trigonal KPbPmBr6 (P-31c, #163); r2SCAN+rVV10; distance between the nearest promethium and bromine atoms 2.87 Å; distance between the nearest lead and bromine atoms 3.02 Å; distance between the nearest potassium and bromine atoms 3.24 Å
tetragonal Fr4PoSe (P4/mmm, #123); r2SCAN+rVV10; distance between the nearest francium and selenium atoms 3.74 Å; distance between the nearest francium and polonium atoms 3.92 Å
Nd3Si2S8Br (C2/c); r2SCAN meta-GGA; distance between the nearest silicon and sulfur atoms 2.11 Å; distance between the nearest neodymium and sulfur atoms 2.89 Å; distance between the nearest neodymium and bromine atoms 3.06 Å
monoclinic Sc2Ni6Ga (C2/m, #12); r2SCAN meta-GGA; distance between the nearest nickel and gallium atoms 2.31 Å; closest Ni–Ni contact distance 2.37 Å; distance between the nearest scandium and nickel atoms 2.66 Å
orthorhombic BaCa4Zn2 (Cmmm, #65); r2SCAN meta-GGA; closest Zn–Zn contact distance 2.43 Å; distance between the nearest calcium and zinc atoms 3.19 Å; distance between the nearest barium and zinc atoms 3.93 Å
SrCa8Bi6 (R-3); r2SCAN+rVV10; distance between the nearest calcium and bismuth atoms 3.11 Å; distance between the nearest strontium and bismuth atoms 3.50 Å
cubic CuNi2O4 (Fd-3m, #227); r2SCAN meta-GGA; distance between the nearest copper and oxygen atoms 1.93 Å; distance between the nearest nickel and oxygen atoms 1.93 Å
Sr3Co2O7 (I4/mmm); r2SCAN+U; distance between the nearest cobalt and oxygen atoms 1.87 Å; distance between the nearest strontium and oxygen atoms 2.52 Å